1. FeRuCo2Ni2 (Pm): GGA-PBEsol (remark: another spin order may be lower) net magnetic moment 6.74 μB/formula unit
2. Sr3Fe2O5I2 (I4/mmm): GGA-PBE (remark: other calculations of this phase find no net moment) net magnetic moment 8.39 μB/formula unit
3. K6CoO4 (P63mc): PBE+U net magnetic moment 0.00 μB/formula unit
4. CdBeS2 (Pna21): GGA-PBEsol net magnetic moment 0.00 μB/formula unit
5. K4BeSb2 (R-3m): r2SCAN+rVV10 net magnetic moment 0.00 μB/formula unit
6. BaBS3 (P21/c): r2SCAN+rVV10 net magnetic moment 0.00 μB/formula unit
7. LiBeB4N5 (Cmcm): r2SCAN+rVV10 net magnetic moment 0.00 μB/formula unit
8. MgMnNi4Au2N2 (I4/mmm): LDA (remark: not the ground state) net magnetic moment 3.53 μB/formula unit
9. L21 Co2ZrSn: r²SCAN net magnetic moment 2.0 μB/formula unit
10. AuNbS2 (P63/mmc): GGA-PBEsol net magnetic moment 0.00 μB/formula unit
11. Ca2CdSb2 (Pnma): HSE06+D3 net magnetic moment 0.00 μB/formula unit
12. Na2W2O7 (Cmc21): r²SCAN net magnetic moment 0.00 μB/formula unit
13. Pd2Co3 (I4/mmm): r²SCAN net magnetic moment 6.38 μB/formula unit
14. SrRh2Sb2 (P4/nmm): r²SCAN (remark: the magnetic order is undecided) net magnetic moment 0.00 μB/formula unit
15. EuGaSnH (P3m1): r²SCAN net magnetic moment 7.0 μB/formula unit
16. tetragonal Fe2B (I4/mcm): LAK net magnetic moment 5.06 μB/formula unit
17. VMoS4F (P-1): r2SCAN+rVV10 net magnetic moment 0.00 μB/formula unit
18. Ga3O4 (P2/m): r²SCAN net magnetic moment 0.00 μB/formula unit
19. delafossite CuInO2 (R-3m): r²SCAN net magnetic moment 0.00 μB/formula unit
20. LiAgAl2Se4 (I-4): HSE06+D3 net magnetic moment 0.00 μB/formula unit
21. AgFeRh4Al2 (P4/mmm): HSE (remark: another spin order may be lower) net magnetic moment 5.14 μB/formula unit
22. KNi4Al2As2 (P4/mmm): r²SCAN net magnetic moment 0.00 μB/formula unit
23. VSn2PtS7Te (Cm): LDA (remark: another spin order may be lower) net magnetic moment 1.30 μB/formula unit
24. KPb2ReO6 (P21/m): r²SCAN net magnetic moment 0.00 μB/formula unit